[DFT-r2SCAN] PdTa3S6 in #193: worst-axis resistivity scaling figure of merit ρ_0 × λ = 28.8 ×10⁻¹⁶ Ω m², transport spin polarisation = -1 %
[DFT-r2SCAN] Mn5Fe3 in #65: worst-axis resistivity scaling figure of merit ρ_0 × λ = 28.0 ×10⁻¹⁶ Ω m², transport spin polarisation = -16 %
[DFT-r2SCAN] Ho2Mo3Si4 in #14: worst-axis resistivity scaling figure of merit ρ_0 × λ = 62.9 ×10⁻¹⁶ Ω m²
[DFT-r2SCAN] Li2CaLuF8 in #82: worst-axis resistivity scaling figure of merit ρ_0 × λ = 75.6 ×10⁻¹⁶ Ω m², transport spin polarisation = -100 %
[DFT-r2SCAN] CrPt8Ga2 in C2/m: worst-axis resistivity scaling figure of merit ρ_0 × λ = 28.3 ×10⁻¹⁶ Ω m²
[r²SCAN+rVV10] TlSe-type InGaSe2: worst-axis resistivity scaling figure of merit ρ_0 × λ = 144 ×10⁻¹⁶ Ω m²
[DFT-r2SCAN] Mo5B2As in #140: worst-axis resistivity scaling figure of merit ρ_0 × λ = 10.1 ×10⁻¹⁶ Ω m²
[DFT-r2SCAN] Ti2VNi12Al in #187: worst-axis resistivity scaling figure of merit ρ_0 × λ = 73.9 ×10⁻¹⁶ Ω m²
[DFT-r2SCAN] NiRuSb4 in P2/m: worst-axis resistivity scaling figure of merit ρ_0 × λ = 68.4 ×10⁻¹⁶ Ω m²
[DFT-r2SCAN] Pd3Bi2 in #72: worst-axis resistivity scaling figure of merit ρ_0 × λ = 22.0 ×10⁻¹⁶ Ω m²
[DFT-r2SCAN] Ca2MgPd3Al4 in #115: worst-axis resistivity scaling figure of merit ρ_0 × λ = 27.0 ×10⁻¹⁶ Ω m²
[DFT-r2SCAN] W2Ga3Al4 in C2/m: worst-axis resistivity scaling figure of merit ρ_0 × λ = 29.6 ×10⁻¹⁶ Ω m²
[DFT-r2SCAN] CoRhPt2 in #99: worst-axis resistivity scaling figure of merit ρ_0 × λ = 9.46 ×10⁻¹⁶ Ω m², transport spin polarisation = 10 %
[DFT-r2SCAN] ZrCo6Si4 in #187: worst-axis resistivity scaling figure of merit ρ_0 × λ = 36.2 ×10⁻¹⁶ Ω m²
[DFT-r2SCAN] YNi5Ge2 in #71: worst-axis resistivity scaling figure of merit ρ_0 × λ = 20.9 ×10⁻¹⁶ Ω m²
[DFT-r2SCAN] CaNi2Sn in #166: worst-axis resistivity scaling figure of merit ρ_0 × λ = 32.6 ×10⁻¹⁶ Ω m²
[DFT-r2SCAN] Ti3ZnAl2 in #65: worst-axis resistivity scaling figure of merit ρ_0 × λ = 34.9 ×10⁻¹⁶ Ω m²
[DFT-r2SCAN] MgAg5Zn6 in #71: worst-axis resistivity scaling figure of merit ρ_0 × λ = 10.9 ×10⁻¹⁶ Ω m²
[DFT-r2SCAN] Lu2PtSi in #38: worst-axis resistivity scaling figure of merit ρ_0 × λ = 39.4 ×10⁻¹⁶ Ω m²
[DFT-r2SCAN] MgPd15Cu4 in #123: worst-axis resistivity scaling figure of merit ρ_0 × λ = 9.03 ×10⁻¹⁶ Ω m²
[r²SCAN+rVV10] CaLaNi2 in #160: worst-axis resistivity scaling figure of merit ρ_0 × λ = 58.1 ×10⁻¹⁶ Ω m²
[DFT-r2SCAN] HfTaNb2 in P4/mmm: worst-axis resistivity scaling figure of merit ρ_0 × λ = 7.66 ×10⁻¹⁶ Ω m²
[DFT-r2SCAN] FeAl6 in #63: worst-axis resistivity scaling figure of merit ρ_0 × λ = 58.8 ×10⁻¹⁶ Ω m²
[DFT-r2SCAN] YRhPd4 in #65: worst-axis resistivity scaling figure of merit ρ_0 × λ = 15.1 ×10⁻¹⁶ Ω m²
[DFT-r2SCAN] Sr2RhIr3Ge4 in #115: worst-axis resistivity scaling figure of merit ρ_0 × λ = 70.9 ×10⁻¹⁶ Ω m²
[DFT-r2SCAN] Ba5IrAg in #15: worst-axis resistivity scaling figure of merit ρ_0 × λ = 68.4 ×10⁻¹⁶ Ω m²
[DFT-r2SCAN] Co3Mn3S8 in R-3m: worst-axis resistivity scaling figure of merit ρ_0 × λ = 68.9 ×10⁻¹⁶ Ω m², transport spin polarisation = 83 %
[DFT-r2SCAN] Mg3Ni4In in P4/mmm: worst-axis resistivity scaling figure of merit ρ_0 × λ = 11.5 ×10⁻¹⁶ Ω m², transport spin polarisation = 54 %
[DFT-r2SCAN] ZnCrSnS4 in Imma: worst-axis resistivity scaling figure of merit ρ_0 × λ = 34.3 ×10⁻¹⁶ Ω m², transport spin polarisation = 11 %
[DFT-r2SCAN] W3GaAl3Ge2 in C2: worst-axis resistivity scaling figure of merit ρ_0 × λ = 43.1 ×10⁻¹⁶ Ω m²
[DFT-r2SCAN] La5Ga3 in #140: worst-axis resistivity scaling figure of merit ρ_0 × λ = 69.6 ×10⁻¹⁶ Ω m², transport spin polarisation = -3 %
[DFT-r2SCAN] Fe8Co2Ni in #12: worst-axis resistivity scaling figure of merit ρ_0 × λ = 11.3 ×10⁻¹⁶ Ω m², transport spin polarisation = 75 %